Simulation summary

At the r2SCAN level, gamma-Sr2GeSe4 shows a unit-cell volume (Z = 4) of 824.3 Å³.
At the EAM (force field) level, PtAu5 (Cmmm, No. 65) shows a volume of the unit cell (12 atoms) of 199.7 Å³.